Computed values

Formula & Space group & System & Method & Result \\
\hline
BaCa2Bi2 & P-3m1 & - & r2SCAN+rVV10 and r2SCAN & frequency of the most intense Raman mode 76 cm⁻¹; percent area of the most intense Raman band 60; scattering efficiency per unit path length and solid angle of the strongest Raman peak 1500 ×10⁻⁹ per cm per sr; summed Raman efficiency ΣS_i (all peaks) 2500 ×10⁻⁹ per cm per sr; average high-frequency dielectric constant ε_∞ 7.83 \\
Cs2PdAt2Cl4 & I4/mmm & - & r2SCAN+rVV10 & average Bader charge of Cs 0.86 e; average Bader charge of Pd 0.64 e; average Bader charge of At -0.05 e; average Bader charge of Cl -0.57 e \\
La3BiO6 & P2_1/c & (31-2) slab & r²SCAN & E_vac − E_VBM 4.48 eV \\
Sc2CSb & P6_3/mmc & lattice parameters set to Ti2CSb values & PBEsol & density of states within about 0.2 eV of the Fermi energy 0.233 states/eV per atom \\
Ag2NiO2 & C2/m & - & r²SCAN & energy span of the magnon dispersion 87 meV \\
LaFeGe3 & I4mm & - & SevenNet-0 (machine-learned potential) & lowest zone-center optical phonon frequency (negative if imaginary) 79.33 cm⁻¹ \\
LiTaO3(11-20)/La2Hf2O7(110) junction & - & - & r2SCAN+rVV10 & interfacial work of separation 1.61 J m⁻²; minimum interfacial distance 1.94 angstrom; interface dipole potential 0.928 eV \\
C2/c CaAl4O7(100) on F-43m ZnSe(100) & - & - & r2SCAN+rVV10 & interfacial work of separation 0.782 J m⁻²; minimum interfacial distance 1.90 angstrom; interface dipole potential -1.02 eV \\